Calculated properties

Task: estimate the vdW-DF3-opt2 result for MnS2 in P21/m.
Answer: unit cell volume (Z = 2) 98.76 Å³

Q: What does PBE+U give for CdGeCrO₄ in #62?
A: The unit cell volume is 380.0 Å³, the number of atoms in the cell is 28 and the volume per atom is 13.57 Å³.

Task: estimate the SevenNet-0 (machine-learned potential) result for RuAgCu2 in P3m1.
Answer: unit cell volume 56.16 Å³, number of atoms in the cell 4 and volume per atom 14.04 Å³

Q: What does r²SCAN+rVV10 give for gallium aluminum antimonide (GaAl₃Sb₄) in #160?
A: The unit cell volume (hexagonal axes) is 696.2 Å³, the number of formula units Z is 3 and the volume per atom is 29.01 Å³.

Task: estimate the DFT (PBEsol) result for InAlPAs in #17.
Answer: unit cell volume 192.2 Å³ and number of formula units Z 2

Q: What does DFT (PBE) give for lutetium scandium tantalum oxide (LuScTa₂O₈) in #3?
A: The unit cell volume is 147.7 Å³, the number of formula units Z is 1 and the volume per atom is 12.31 Å³.

Task: estimate the r²SCAN+rVV10 result for Na2HgSe2 in I4/mmm.
Answer: unit cell volume 287.2 Å³, number of formula units Z 2 and volume per atom 28.72 Å³

Q: What does r2SCAN meta-GGA give for Li3SCl in R3c?
A: The unit cell volume (hexagonal axes, 30 atoms) is 528.6 Å³.

Task: estimate the DFT-LDA result for silver copper iodide (AgCuI₂) in #156.
Answer: unit cell volume 116.2 Å³, number of atoms in the cell 4 and volume per atom 29.05 Å³

Task: estimate the r²SCAN+U result for Li₂Fe₅(PO₄)₄ in #2.
Answer: unit cell volume (27 atoms) 314.8 Å³

Task: estimate the r2SCAN meta-GGA result for the Ta-Mn compound Ta₅Mn₃ in #123.
Answer: unit cell volume (Z = 1) 121.1 Å³

Q: What does r2SCAN meta-GGA give for thallium lead copper oxide (Tl₂Pb₂CuO₆) in #139?
A: The unit cell volume is 328.4 Å³ and the number of formula units Z is 2.

Q: What does MACE-MPA-0 (machine-learned potential) give for Th2S3-type Ti2O3 in Pnma?
A: The unit cell volume is 182.9 Å³, the number of atoms in the cell is 20 and the volume per atom is 9.143 Å³.

Task: estimate the PET-OMat-S (machine-learned potential) result for CdAs₂O₆ in #162.
Answer: unit cell volume 104.7 Å³ and number of atoms in the cell 9

Q: What does r²SCAN+rVV10 give for Rb2AgBi in P63/mmc?
A: The unit cell volume is 295.0 Å³ and the number of atoms in the cell is 8.

Q: What does r2SCAN meta-GGA give for Ba(OH)I in P213?
A: The unit cell volume is 392.2 Å³ and the number of formula units Z is 4.

Task: estimate the DFT (PBEsol) result for rock-salt ScP in Fm-3m.
Answer: unit cell volume (8 atoms) 145.0 Å³

Task: estimate the r2SCAN meta-GGA result for rubidium bismuth sulfide (RbBiS₂) in #160.
Answer: unit cell volume (hexagonal axes) 347.8 Å³, number of atoms in the cell 12 and volume per atom 28.98 Å³

Task: estimate the EAM (force field) result for the Co-Pd compound CoPd₃ in #12.
Answer: unit cell volume (Z = 2) 111.9 Å³

Task: estimate the r2SCAN meta-GGA result for hafnon (HfSiO₄).
Answer: unit cell volume 258.0 Å³ and number of formula units Z 4

Q: What does PET-MAD-S 1.6 (machine-learned potential) give for BaMg5Ga2 in Immm?
A: The unit cell volume (Z = 2) is 402.1 Å³ and the volume per atom is 25.13 Å³.

Q: What does r2SCAN meta-GGA give for gadolinium molybdenum oxide (Gd₂Mo₃O₁₂) in #230?
A: The unit cell volume (136 atoms) is 2662 Å³.

Q: What does DFT-LDA give for TiSiC₂ in #156?
A: The unit cell volume is 45.39 Å³, the number of formula units Z is 1 and the volume per atom is 11.35 Å³.

Task: estimate the r²SCAN+rVV10 result for yttrium mercury selenide (Y₂HgSe₄) in #164.
Answer: unit cell volume 409.4 Å³ and number of atoms in the cell 14